| Formula | Space group | Method | Remark | Energy relative to the composition-weighted average of NbSnS$_{2}$Se$_{2}$ and NbTiS$_{2}$Se$_{2}$ in their P$\bar{3}$m1 forms [meV/atom] |
|---|---|---|---|---|
| Nb$_{2}$TiSnS$_{4}$Se$_{4}$ | C2/m | HSEsol | doubtful: it includes the strain energy of another functional's geometry | 28.05 |